Simulation summary

r2SCAN gives double perovskite Ba₂CdReO₆ a field gradient Vzz (Ba) of -2.24 ×10²¹ V/m², a field gradient's asymmetry (Ba) of 0.00, a quadrupole coupling size (Ba) of 12.8 MHz, a highest NQR line (Ba) of 6.39 MHz, a field gradient Vzz (Cd) of -0.51 ×10²¹ V/m² and a field gradient's asymmetry (Cd) of 0.00. r2SCAN predicts that Ti₂VGa (P4₂/mmc, no. 131) has a field gradient Vzz (Ti) of 4.00 ×10²¹ V/m², a field gradient's asymmetry (Ti) of 0.01, a quadrupole coupling size (Ti) of 23.9 MHz, a highest NQR line (Ti) of 5.12 MHz, a field gradient Vzz (V) of 0.75 ×10²¹ V/m² and a field gradient's asymmetry (V) of 0.00. r2SCAN predicts that Sc₂Ni (Pnma, no. 62) has a field gradient Vzz (Ni) of 3.68 ×10²¹ V/m², a field gradient's asymmetry (Ni) of 0.24, a quadrupole coupling size (Ni) of 14.4 MHz and a highest NQR line (Ni) of 7.27 MHz. r2SCAN predicts that YAgSiS₄ (P2₁/m, no. 11) has a field gradient Vzz (Ag) of 6.58 ×10²¹ V/m², a field gradient's asymmetry (Ag) of 0.36, a field gradient Vzz (Y) of 7.46 ×10²¹ V/m², a field gradient's asymmetry (Y) of 0.40, a field gradient Vzz (Si) of 1.61 ×10²¹ V/m² and a field gradient's asymmetry (Si) of 0.73. r2SCAN+rVV10 predicts that SnBiAs (C2/m, no. 12) has a field gradient Vzz (Sn) of -1.15 ×10²¹ V/m², a field gradient's asymmetry (Sn) of 0.60, a field gradient Vzz (Bi) of -13.9 ×10²¹ V/m², a field gradient's asymmetry (Bi) of 0.90, a quadrupole coupling size (Bi) of 142 MHz and a highest NQR line (Bi) of 22.0 MHz. r2SCAN gives Co3Ni (Pmmn) a field gradient Vzz (Ni) of -0.35 ×10²¹ V/m², a field gradient's asymmetry (Ni) of 0.84, a quadrupole coupling size (Ni) of 1.39 MHz and a highest NQR line (Ni) of 0.773 MHz. r2SCAN+rVV10 predicts that Sr₂MgRh (R3m, no. 160) has a field gradient Vzz (Mg) of 2.02 ×10²¹ V/m², a field gradient's asymmetry (Mg) of 0.00, a quadrupole coupling size (Mg) of 9.71 MHz, a highest NQR line (Mg) of 2.91 MHz, a field gradient Vzz (Rh) of 1.02 ×10²¹ V/m² and a field gradient's asymmetry (Rh) of 0.00. r2SCAN+rVV10 gives Rb₂ScGaBr₆ (R-3, no. 148) a field gradient Vzz (Rb) of 1.65 ×10²¹ V/m², a field gradient's asymmetry (Rb) of 0.00, a quadrupole coupling size (Rb) of 5.32 MHz, a highest NQR line (Rb) of 2.66 MHz, a field gradient Vzz (Sc) of 0.28 ×10²¹ V/m² and a field gradient's asymmetry (Sc) of 0.00. r2SCAN+U predicts that LiAc2FeO6 (Fm-3m) has a field gradient Vzz (Li) of 0.00 ×10²¹ V/m², a field gradient Vzz (Ac) of 0.27 ×10²¹ V/m², a field gradient Vzz (O) of 8.58 ×10²¹ V/m² and a field gradient's asymmetry (O) of 0.00. r2SCAN gives Ti3Co2Pd (P4/mmm) a field gradient Vzz (Co) of 0.63 ×10²¹ V/m², a field gradient's asymmetry (Co) of 0.00, a quadrupole coupling size (Co) of 6.45 MHz, a highest NQR line (Co) of 1.38 MHz, a field gradient Vzz (Pd) of -1.78 ×10²¹ V/m² and a field gradient's asymmetry (Pd) of 0.00. r2SCAN predicts that Sr₂ZnAl (Amm2, no. 38) has a field gradient Vzz (Zn) of -7.24 ×10²¹ V/m², a field gradient's asymmetry (Zn) of 0.39, a quadrupole coupling size (Zn) of 21.4 MHz, a highest NQR line (Zn) of 6.23 MHz, a field gradient Vzz (Al) of 1.88 ×10²¹ V/m² and a field gradient's asymmetry (Al) of 0.78. r2SCAN+rVV10 gives C₁₀H₈I₄N₂Pd (P2₁/c, no. 14) a field gradient Vzz (N) of -4.06 ×10²¹ V/m², a field gradient's asymmetry (N) of 0.03, a quadrupole coupling size (N) of 2.01 MHz and a highest NQR line (N) of 1.52 MHz. r2SCAN predicts that MnNi2Cu (P4/mmm) has a field gradient Vzz (Mn) of 0.80 ×10²¹ V/m², a field gradient's asymmetry (Mn) of 0.00, a quadrupole coupling size (Mn) of 6.36 MHz, a highest NQR line (Mn) of 1.91 MHz, a field gradient Vzz (Ni) of -1.22 ×10²¹ V/m² and a field gradient's asymmetry (Ni) of 0.00. r2SCAN predicts that Y₃Mg (Immm, no. 71) has a field gradient Vzz (Mg) of 0.13 ×10²¹ V/m², a field gradient's asymmetry (Mg) of 0.75, a quadrupole coupling size (Mg) of 0.646 MHz and a highest NQR line (Mg) of 0.178 MHz. r2SCAN gives Ba₃Sr₂Al₅Sn (P-6m2, no. 187) a field gradient Vzz (Sr) of -1.79 ×10²¹ V/m², a field gradient's asymmetry (Sr) of 0.00, a quadrupole coupling size (Sr) of 13.2 MHz, a highest NQR line (Sr) of 2.20 MHz, a field gradient Vzz (Sn) of -0.18 ×10²¹ V/m² and a field gradient's asymmetry (Sn) of 0.00. r2SCAN predicts that BaAuAlGe₂ (I4mm, no. 107) has a field gradient Vzz (Ba) of 3.96 ×10²¹ V/m², a field gradient's asymmetry (Ba) of 0.00, a quadrupole coupling size (Ba) of 22.6 MHz, a highest NQR line (Ba) of 11.3 MHz, a field gradient Vzz (Al) of -1.37 ×10²¹ V/m² and a field gradient's asymmetry (Al) of 0.00. r2SCAN+rVV10 predicts that Cs₂Zn₅(HPO₄)₆·4H₂O (P-1, no. 2) has a field gradient Vzz (Cs) of 5.31 ×10²¹ V/m², a field gradient's asymmetry (Cs) of 0.77, a quadrupole coupling size (Cs) of 0.440 MHz and a highest NQR line (Cs) of 0.088 MHz. r2SCAN+rVV10 gives C₁₅H₁₁NO₄S (P-1, no. 2) a field gradient Vzz (N) of -8.22 ×10²¹ V/m², a field gradient's asymmetry (N) of 0.47, a quadrupole coupling size (N) of 4.06 MHz, a highest NQR line (N) of 3.53 MHz, a field gradient Vzz (S) of 2.94 ×10²¹ V/m² and a field gradient's asymmetry (S) of 0.40. r2SCAN+rVV10 predicts that Ba₂MgPt₃Sb₄ (P-4m2, no. 115) has a field gradient Vzz (Ba) of 3.49 ×10²¹ V/m², a field gradient's asymmetry (Ba) of 0.77, a quadrupole coupling size (Ba) of 19.9 MHz, a highest NQR line (Ba) of 10.9 MHz, a field gradient Vzz (Mg) of -0.49 ×10²¹ V/m² and a field gradient's asymmetry (Mg) of 0.00. r2SCAN predicts that Ba₂CuAu₃Ge₄ (P-4m2, no. 115) has a field gradient Vzz (Ba) of 3.45 ×10²¹ V/m², a field gradient's asymmetry (Ba) of 0.20, a quadrupole coupling size (Ba) of 19.7 MHz, a highest NQR line (Ba) of 9.90 MHz, a field gradient Vzz (Cu) of -0.32 ×10²¹ V/m² and a field gradient's asymmetry (Cu) of 0.00. r2SCAN predicts that tetragonal dibarium magnesium disilicate has a field gradient Vzz (Ba) of 7.31 ×10²¹ V/m², a field gradient's asymmetry (Ba) of 0.82, a quadrupole coupling size (Ba) of 41.7 MHz, a highest NQR line (Ba) of 23.1 MHz, a field gradient Vzz (Mg) of 2.10 ×10²¹ V/m² and a field gradient's asymmetry (Mg) of 0.00. r2SCAN predicts that ordered TiIn₀.₂Al₀.₈ (P4/mmm, no. 123) has a field gradient Vzz (In) of -11.9 ×10²¹ V/m², a field gradient's asymmetry (In) of 0.00, a quadrupole coupling size (In) of 222 MHz and a highest NQR line (In) of 37.0 MHz. r2SCAN+rVV10 gives K₃NaSn₃Se₈ (P4/nbm, no. 125) a field gradient Vzz (Na) of -0.44 ×10²¹ V/m², a field gradient's asymmetry (Na) of 0.00, a quadrupole coupling size (Na) of 1.11 MHz and a highest NQR line (Na) of 0.555 MHz. r2SCAN+rVV10 predicts that Na₂CeSb₂S₆ (C2/m, no. 12) has a field gradient Vzz (Na) of 0.27 ×10²¹ V/m², a field gradient's asymmetry (Na) of 0.36, a quadrupole coupling size (Na) of 0.690 MHz, a highest NQR line (Na) of 0.352 MHz, a field gradient Vzz (Sb) of 4.07 ×10²¹ V/m² and a field gradient's asymmetry (Sb) of 0.19.